Crystal	Symmetry	System	Theory	Result	experiment
tetragonal Mo2Ni	I4/mcm	-	r²SCAN	lowest optical phonon at the zone centre (negative if imaginary) 136.8 cm⁻¹	-
hexagonal zirconium nitride	P6_3/mmc	non-spin-polarized	r²SCAN+rVV10	density 7.28 g/cm³; cohesive energy 7.42 eV/atom; states at Fermi level 0.102 per eV per atom	ZrN (NaCl type, Fm-3m): cohesive energy = 7.52 eV per atom; ZrN (cubic, Fm-3m): density = 7.09 g/cm³ (298 K)
MgYSc4	P4/mmm	-	GGA-PBEsol	lowest optical phonon at the zone centre (negative if imaginary) 82.64 cm⁻¹	-
RbFeCoP2	I-4m2	-	r²SCAN	net moment 0.00 μB/atom	-